We ran SCAN on BeAl14SiC12 (Cm) and found that its total spin moment per formula unit is 0.00 μB.